Simulation summary

Al₈Fe₄Gd (I4/mmm) | r²SCAN | electric field gradient V_zz at Gd 8.12 ×10²¹ V/m² | EFG asymmetry parameter η at the Gd site 0.00 | magnitude of the Gd quadrupole coupling constant 249 MHz | highest Gd NQR frequency 125 MHz | electric field gradient V_zz at Fe -2.19 ×10²¹ V/m² | EFG asymmetry parameter η at the Fe site 0.24
La12AgIn3 (P4/mmm) | r²SCAN | electric field gradient V_zz at Ag 2.33 ×10²¹ V/m² | EFG asymmetry parameter η at the Ag site 0.00
Fe₂NaI₈ (C2/m) | r²SCAN+U+rVV10 | electric field gradient V_zz at Na 0.34 ×10²¹ V/m² | EFG asymmetry parameter η at the Na site 0.70 | magnitude of the Na quadrupole coupling constant 0.843 MHz | highest Na NQR frequency 0.455 MHz | electric field gradient V_zz at Fe -1.59 ×10²¹ V/m² | EFG asymmetry parameter η at the Fe site 0.05
Al₃Sr₇N₂ (Cmmm) | r²SCAN | electric field gradient V_zz at N 1.27 ×10²¹ V/m² | EFG asymmetry parameter η at the N site 0.95 | magnitude of the N quadrupole coupling constant 0.626 MHz | highest N NQR frequency 0.618 MHz
LiSr3MoO6 (C2/c) | r²SCAN+U | electric field gradient V_zz at Li 0.125 ×10²¹ V/m² | EFG asymmetry parameter η at the Li site 0.60 | magnitude of the Li quadrupole coupling constant 0.121 MHz | highest Li NQR frequency 0.064 MHz | electric field gradient V_zz at Mo 6.11 ×10²¹ V/m² | EFG asymmetry parameter η at the Mo site 0.28
BaLaMnO4 (Pnma) | r²SCAN+U | electric field gradient V_zz at Ba 8.45 ×10²¹ V/m² | EFG asymmetry parameter η at the Ba site 0.02 | magnitude of the Ba quadrupole coupling constant 48.2 MHz | highest Ba NQR frequency 24.1 MHz | electric field gradient V_zz at La 9.74 ×10²¹ V/m² | EFG asymmetry parameter η at the La site 0.10
FeAgO₃ (R-3) | r²SCAN+U | electric field gradient V_zz at Ag -0.33 ×10²¹ V/m² | EFG asymmetry parameter η at the Ag site 0.00 | electric field gradient V_zz at Fe 1.20 ×10²¹ V/m² | EFG asymmetry parameter η at the Fe site 0.00 | electric field gradient V_zz at O -6.78 ×10²¹ V/m² | EFG asymmetry parameter η at the O site 0.69
Ag3Au8Al2 (P2/m) | r²SCAN | electric field gradient V_zz at Al 1.55 ×10²¹ V/m² | EFG asymmetry parameter η at the Al site 0.10 | magnitude of the Al quadrupole coupling constant 5.49 MHz | highest Al NQR frequency 1.64 MHz